With DFT (LDA), we obtain for AmO2 (Fm-3m) (remark: doubtful: a missing or small moment may come from starting with too little spin, or none) a largest single-site spin moment (m$_{max}$) of 0.000 μ_B.
With r2SCAN+U, we obtain for Na2InPuI6 (R3) a number of electrons in occupied 5p states per I atom of 5.4 and an iodine 5p band centre (filled states only, valence band top at zero) of -1.89 eV.
With DFT-r2SCAN, we obtain for V on top of InGaP$_{2}$(110) an interface energy E$_{int}$ of -0.29 J/m^2.
Calculations on P-3m1 La2O3(0001) on Pnma SrIn2O4(100), fit 2 with r2SCAN+rVV10 yield a work of interfacial separation of 1.55 J/m^2, a smallest cross-interface atomic separation of 2.07 Å and an interfacial dipole of -0.517 eV.
Calculations on IrCu$_{3}$ (P4/nmm) with DFT-r2SCAN yield a reflectance at 450 nm of 66 %, a reflectance at 550 nm of 67 %, a reflectance at 633 nm of 69 % and a reflectance at 650 nm of 69 %.
With DFT-r2SCAN, we obtain for Ba$_{8}$Au$_{2}$Sb (Cm) a Ba–Au nearest-neighbor distance of 3.25 Å and a Ba–Sb nearest-neighbor distance of 3.48 Å.
With DFT-r2SCAN, we obtain for Ca$_{2}$CdN$_{2}$ (I4/mmm) a B$_{0}$ of 83 GPa.
Calculations on the In(110)/LuIr$_{2}$(100) interface, lattice match 2 with r2SCAN+rVV10 yield a work of interfacial separation of 2.74 J/m^2, a smallest cross-interface atomic separation of 2.64 Å and a work function of In minus that of LuIr$_{2}$ of -0.812 eV.
Calculations on MoPt$_{6}$Cu (P4/mmm) with DFT-r2SCAN yield an abs(C$_{Q}$) for Cu of 3.06 MHz and a highest ν$_{NQR}$(Cu) of 1.53 MHz.
With DFT-r2SCAN, we obtain for SrLa$_{14}$Y (P4/mmm) (remark: metallic, and in good metals electrons carry most of the heat) a ratio of bulk modulus to shear modulus of 1.51, a longitudinal sound velocity v$_{L}$ of 2.74 km/s, a transverse acoustic velocity of 1.62 km/s, a Debye velocity of 1.80 km/s, a Debye characteristic temperature of 158 K and an amorphous limit of the lattice thermal conductivity of 0.29 W m⁻¹ K⁻¹.
With DFT-HSE06, we obtain for SrNi$_{2}$V$_{2}$O$_{8}$·2H$_{2}$O (C2/m) a calculated lowest direct bandgap of 4.29 eV.
Calculations on Sc$_{3}$InSe (P2$_{1}$/m) with DFT-r2SCAN yield a Sc 3d PDOS at E$_{F}$ (states/eV/Sc atom) of 0.81, an In 5s PDOS at E$_{F}$ (states/eV/In atom) of 0.017, an In 5p PDOS at E$_{F}$ (states/eV/In atom) of 0.26 and a Se 4p PDOS at E$_{F}$ (states/eV/Se atom) of 0.036.
Calculations on Ti$_{12}$NiZn$_{3}$ (P4/mmm) with DFT-r2SCAN yield a net magnetization of 0.1 μB per atom.
Calculations on C$_{14}$H$_{14}$BrNO$_{5}$ (P2$_{1}$) with r2SCAN+rVV10 yield an electric field gradient (EFG) V$_{zz}$ at nitrogen nuclei of -3.13 ×10²¹ V/m², a η of the EFG at N of 0.14, an abs(C$_{Q}$) for N of 1.55 MHz, a highest ν$_{NQR}$(N) of 1.21 MHz, an electric field gradient (EFG) V$_{zz}$ at bromine nuclei of 72.1 ×10²¹ V/m² and a η of the EFG at Br of 0.09.
With HSE06+D3, we obtain for CIAs (Pmmn) (remark: doubtful) a m$_{h}$* (harmonic average over directions) of 1.657 m₀.
Calculations on Ni5GeAs2 (Immm) with DFT-r2SCAN yield a plasma energy of 3.91 eV, a square root of the mean-square Fermi velocity of 3.40 ×10⁵ m/s, a ρ$_{0}$ × λ of 12.5 ×10⁻¹⁶ Ω m², a plasma frequency along the direction where it is lowest of 3.29 eV, a highest plasma frequency ω$_{p}$ in any direction of 4.60 eV and a resistivity–mean free path product along the best axis of 9.54 ×10⁻¹⁶ Ω m².